{"compound": "RhMgDy4", "space_group": "F-43m, no. 216", "method": "r2SCAN", "Vzz(Mg) [×10²¹ V/m²]": -0.07, "electric field gradient asymmetry η at the magnesium nucleus": 0.00, "magnitude of e²qQ/h at the Mg site [MHz]": 0.340, "max. NQR freq. (Mg) [MHz]": 0.102, "Vzz(Rh) [×10²¹ V/m²]": 11.4, "electric field gradient asymmetry η at the rhodium nucleus": 0.00}
{"compound": "SrGeSe2", "space_group": "C2/c", "method": "r2SCAN+rVV10", "Vzz(Sr) [×10²¹ V/m²]": 1.74, "electric field gradient asymmetry η at the strontium nucleus": 0.30, "magnitude of e²qQ/h at the Sr site [MHz]": 12.9, "max. NQR freq. (Sr) [MHz]": 2.13, "Vzz(Ge) [×10²¹ V/m²]": 10.7, "electric field gradient asymmetry η at the germanium nucleus": 0.42}
{"compound": "Y4RuGe8", "space_group": "Pmm2", "method": "r2SCAN", "Vzz(Ru) [×10²¹ V/m²]": 3.66, "electric field gradient asymmetry η at the ruthenium nucleus": 0.18, "magnitude of e²qQ/h at the Ru site [MHz]": 40.7, "max. NQR freq. (Ru) [MHz]": 12.1}
{"compound": "C20H26CoF8N4O10", "space_group": "P-1, no. 2", "method": "r2SCAN+rVV10", "Vzz(Co) [×10²¹ V/m²]": -10.4, "electric field gradient asymmetry η at the cobalt nucleus": 0.77, "magnitude of e²qQ/h at the Co site [MHz]": 106, "max. NQR freq. (Co) [MHz]": 21.3}
{"compound": "NbV2S", "space_group": "Cmcm", "method": "r2SCAN", "Vzz(Nb) [×10²¹ V/m²]": 6.60, "electric field gradient asymmetry η at the niobium nucleus": 0.06, "magnitude of e²qQ/h at the Nb site [MHz]": 51.1, "max. NQR freq. (Nb) [MHz]": 8.51, "Vzz(V) [×10²¹ V/m²]": -2.38, "electric field gradient asymmetry η at the vanadium nucleus": 0.09}
{"compound": "Sn3AsSCl", "space_group": "P21/m, no. 11", "method": "r2SCAN+rVV10", "Vzz(As) [×10²¹ V/m²]": 3.62, "electric field gradient asymmetry η at the arsenic nucleus": 0.61, "magnitude of e²qQ/h at the As site [MHz]": 27.2, "max. NQR freq. (As) [MHz]": 14.4, "Vzz(S) [×10²¹ V/m²]": 2.87, "electric field gradient asymmetry η at the sulfur nucleus": 0.89}
{"compound": "Sr3Cu2Si2", "space_group": "C2/m", "method": "r2SCAN", "Vzz(Cu) [×10²¹ V/m²]": 8.61, "electric field gradient asymmetry η at the copper nucleus": 0.46, "magnitude of e²qQ/h at the Cu site [MHz]": 45.8, "max. NQR freq. (Cu) [MHz]": 23.7, "Vzz(Si) [×10²¹ V/m²]": 2.29, "electric field gradient asymmetry η at the silicon nucleus": 0.21}
{"compound": "W3MoTe6Se2", "space_group": "P-6m2", "method": "r2SCAN+rVV10", "Vzz(Mo) [×10²¹ V/m²]": -9.21, "electric field gradient asymmetry η at the molybdenum nucleus": 0.00, "magnitude of e²qQ/h at the Mo site [MHz]": 4.90, "max. NQR freq. (Mo) [MHz]": 1.47, "Vzz(Se) [×10²¹ V/m²]": -11.4, "electric field gradient asymmetry η at the selenium nucleus": 0.00}
{"compound": "Al3V12Ti", "space_group": "Pmmm, no. 47", "method": "r2SCAN", "Vzz(Ti) [×10²¹ V/m²]": -0.67, "electric field gradient asymmetry η at the titanium nucleus": 0.08, "magnitude of e²qQ/h at the Ti site [MHz]": 3.99, "max. NQR freq. (Ti) [MHz]": 0.855}
{"compound": "C54 TiSi2", "method": "r2SCAN", "Vzz(Ti) [×10²¹ V/m²]": 1.49, "electric field gradient asymmetry η at the titanium nucleus": 0.20, "magnitude of e²qQ/h at the Ti site [MHz]": 8.89, "max. NQR freq. (Ti) [MHz]": 1.90, "Vzz(Si) [×10²¹ V/m²]": -3.35, "electric field gradient asymmetry η at the silicon nucleus": 0.13}
{"compound": "LaH3S3O12", "space_group": "P63, no. 173", "method": "r2SCAN", "Vzz(La) [×10²¹ V/m²]": 0.78, "electric field gradient asymmetry η at the lanthanum nucleus": 0.00, "magnitude of e²qQ/h at the La site [MHz]": 3.87, "max. NQR freq. (La) [MHz]": 0.828, "Vzz(H) [×10²¹ V/m²]": 3.53, "electric field gradient asymmetry η at the hydrogen nucleus": 0.13}
{"compound": "Ir2FeLa2", "space_group": "Immm, no. 71", "method": "r2SCAN", "Vzz(La) [×10²¹ V/m²]": 8.30, "electric field gradient asymmetry η at the lanthanum nucleus": 0.66, "magnitude of e²qQ/h at the La site [MHz]": 41.3, "max. NQR freq. (La) [MHz]": 8.45, "Vzz(Fe) [×10²¹ V/m²]": -5.19, "electric field gradient asymmetry η at the iron nucleus": 0.86}